DFT results

When GaScSr2Se5 (Cmc21) (elements: metals) is calculated with DFT-r2SCAN, the energy of the cheapest swap of two unlike atoms is 1.45 eV.

When orthorhombic Al6Mn is calculated with DFT-r2SCAN, the energy of the cheapest swap of two unlike atoms is 1.29 eV.